DFT results

F1 Ga1 O1 in P4₁2₁2, temperature: 300 K; r2SCAN; phonon frequency below which 50% of the heat is carried for a grain size of 100 nm: 102 cm^-1; phonon frequency below which 90% of the heat is carried for a grain size of 100 nm: 244 cm^-1
chalcopyrite-type LiPN₂, temperature: 300 K; r2SCAN; phonon frequency below which 50% of the heat is carried for a grain size of 100 nm: 188 cm^-1; phonon frequency below which 90% of the heat is carried for a grain size of 100 nm: 372 cm^-1
Ca2 O6 Os1 Sc1 in P2₁/c, temperature: 300 K; r2SCAN; phonon frequency below which 50% of the heat is carried for a grain size of 100 nm: 87 cm^-1; phonon frequency below which 90% of the heat is carried for a grain size of 100 nm: 203 cm^-1
La1 N3 Zn3 in P6₃/mmc, temperature: 300 K; r2SCAN; phonon frequency below which 50% of the heat is carried for a grain size of 100 nm: 99 cm^-1; phonon frequency below which 90% of the heat is carried for a grain size of 100 nm: 195 cm^-1